Formula & Symmetry & System & Method & Remark & Result \\
\hline
AgAl5Te8 & P-42m & at 600 K & r²SCAN+rVV10 & - & percentage ratio of third-order to harmonic forces under classical thermal sampling 27; percentage contribution of four-phonon processes to the scattering of heat-carrying phonons 24; tunnelling contribution as a percentage of thermal conductivity 11 \\
Cd$_{2}$Sn$_{2}$SbP$_{3}$(1 0 0) slab & C2, monoclinic & a half layer of P termination above Cd & r²SCAN+rVV10 & - & shift of the outer P atoms toward the vacuum, relative to the slab midplane 0.04 Å \\
Bi$_{2}$NiGaO$_{6}$ & R3, rhombohedral & - & r²SCAN+U & - & average Bader charge of Bi 2.04 e; average Bader charge of Ni 1.35 e; average Bader charge of Ga 1.98 e; average Bader charge of O -1.24 e \\
Bi$_{2}$Sn$_{2}$Te$_{5}$ & P$\bar{3}$m1, trigonal & - & r²SCAN+rVV10 shifted to the HSE06 gap & - & static refractive index n(0) 5.79; electronic dielectric constant 33.5; refractive index at a wavelength of 589 nm 4.87; optical birefringence (λ → ∞) 0.284; optical birefringence at 589 nm 0.512; direct optical absorption onset E$_{onset}$ at 1 μm⁻¹ 0.79 eV \\
SrCa$_{2}$Te$_{3}$ & P$\bar{3}$m1, trigonal & - & GGA-PBEsol & - & bulk modulus B$_{0}$ 39 GPa \\
CsAcS$_{2}$ & P6$_{3}$/mmc, hexagonal & - & GGA-PBEsol & - & heat of formation -1.90 eV atom⁻¹ \\
C12H12N4NiO4 & Fddd & - & r²SCAN+rVV10 & - & stiffness matrix element C$_{44}$ 3.5 GPa; stiffness matrix element C$_{55}$ 1.2 GPa; stiffness matrix element C$_{66}$ 1.0 GPa \\
WMoS$_{4}$ & Cmm2, orthorhombic & Ni replacing W (Ni$_{W}$) & r²SCAN+rVV10 with HSE06 band edges & - & no. of unpaired e⁻ (charge +1) 1; no. of unpaired e⁻ (charge 0) 2; no. of unpaired e⁻ (charge -1) 1; no. of unpaired e⁻ (charge -2) 0.00 \\
γ''-NbNi$_{3}$ & I4/mmm, tetragonal & - & r²SCAN & - & intensity reflection coefficient at 450 nm 63 %; intensity reflection coefficient at 550 nm 61 %; intensity reflection coefficient at 633 nm 59 %; intensity reflection coefficient at 650 nm 58 % \\
Ba2Ag5Ga4 & Fmmm & - & r²SCAN & - & imaginary part of the dielectric constant due to interband transitions at 3 eV 9.7; imaginary part of the dielectric constant due to interband transitions at 5 eV 4.3 \\
tetragonal Nb$_{3}$Si & - & dilute-limit Ba incorporation & r²SCAN & it replaces Nb; with a chemical potential of 0.0 eV for the replaced atom & impurity solution energy relative to its pure element 4.88 eV \\
ferroelectric orthorhombic ZrO$_{2}$ & - & vacant O site (Va$_{O}$), Wyckoff position 4a (0.13, 0.43, 0.36) & r²SCAN with HSE06 band edges & further charges may be stable & E(-2/-1) - E$_{VBM}$ 4.91 eV; E$_{CBM}$ - E(-2/-1) 0.59 eV \\